Computed values

formula	space group	system	method	remark	result	expt.
PdHfMg	P4/nmm	compare: mixture	RPBE	-	GGA-RPBE atomic volume 19.41 Å³ per atom; RPBE enthalpy of formation ΔHf at 0 K -0.522 eV per atom	-
SnTiS2	R-3m	-	r²SCAN	-	real part of the dielectric function at 633 nm -4.5; absorptive part ε2 of the complex permittivity for 633 nm light 9.6	-
Bi3SbTe6	R-3m	-	AMSET without the carriers' screening of phonons (r²SCAN's bands fitted to HSE06's, with spin-orbit coupling)	-	Seebeck coefficient calculated with AMSET at 900 K and an electron concentration of 10¹⁹ cm⁻³ -68 μV K⁻¹; polar optical phonon scattering rate of electrons in the pure crystal at 900 K 84.0 per ps; relative contribution of polar optical phonons to electron scattering in the pure crystal at 900 K 88 %	-
Ga3Co4Mg	R-3m	-	r²SCAN	metallic, and in good metals electrons carry most of the heat	bulk-to-shear modulus ratio 1.43; longitudinal wave speed cL 5.65 km s⁻¹; transverse sound velocity 3.40 km s⁻¹; average elastic wave velocity vm 3.76 km s⁻¹; ΘD 488 K; glass limit of κ_lat 1.3 W/m-K	-
Ni6GeSi	Fm-3m	-	r²SCAN	-	B0 228 GPa	-
AlLuIn2Se4S2	P1	-	PBEsol	doubtful	one-third of the trace of the high-frequency dielectric tensor 9.971; isotropically averaged refractive index n(λ → ∞) 3.158	-
VNb3O8	Pmmm	-2.4% strain applied along the [100] axis	PBEsol	-	DOS near EF (about ±0.4 eV) 0.466 states/eV per atom; degree of spin polarisation around EF 38.65 %; largest local magnetic moment (spin contribution) 1.526 μB	-
Ni12Si(321) surface	Im-3	-	r²SCAN	-	WF 4.62 eV	-
Ti (titanium)	R-3m	(01-15)-oriented surface	r²SCAN+D4	-	γ_surf 2.15 J/m²	Ti (P63/mmc): mean surface energy 1.7 J/m²
Nb2CS MAX phase	P63/mmc	-	LDA	-	atomic volume 13.2 Å³ per atom	-
Ga3NiSc	Pnma	-	r²SCAN	-	unscreened Drude plasma energy 3.60 eV; minimum unscreened ħω_p over polarizations 2.40 eV; energy of the lowest-lying plasmon 14.83 eV; solar absorptance αs (opaque) 43 %; T_vis of a 10 nm film 24 %; width of the hyperbolic frequency range 0.00 eV	-
Sr6CaZrB6O18	R-3	paired Ca-on-Sr and Sr-on-Ca antisites, charge: 0	r²SCAN	-	site-exchange energy for two neighboring atoms 0.46 eV	-
FeCoNiCuO4	Cm	-	r²SCAN+U	-	atomic volume 10.4 Å³ per atom	-
In3Al5Cu4Cr2	C2	-	PET-OMat-S (machine-learned potential)	-	wavenumber of the lowest-lying optical phonon at the Brillouin zone centre (negative if imaginary) 19.40 cm-1	-
Hf3RhCu2Al3	P-62m	-	r²SCAN	-	shear modulus G 75.6 GPa; Young's modulus 194 GPa; Poisson's ratio 0.28; mass per unit volume 9.55 g/cc; bulk modulus under hydrostatic loading 150 GPa; elastic anisotropy index Aᵁ 0.70	-
IrMn5	Cmmm	-	r²SCAN	-	shear modulus G 78 GPa; Young's modulus 188 GPa	-